Computed values

Q: What does GFN1-xTB (tight binding) give for orthorhombic GaAl3P2As2 (space group Cmm2, No. 35)?
A: The unit-cell volume is 348.7 Å³ and the number of atoms in the cell is 16.

Q: What does PET-MAD-S 1.6 (machine-learned potential) give for Mg3Pt3Ge (space group R-3m)?
A: The cell volume V (hexagonal axes) is 358.6 Å³ and the number of atoms in the cell is 21.

Q: What does r2SCAN meta-GGA give for triclinic CuAl3SiAs4Te (space group P1, No. 1)?
A: The unit-cell volume is 229.6 Å³ and the number of formula units Z is 1.

Q: What does PET-OMat-S (machine-learned potential) give for Gd2O2Te (space group I4/mmm)?
A: The cell volume V is 199.7 Å³ and the number of atoms in the cell is 10.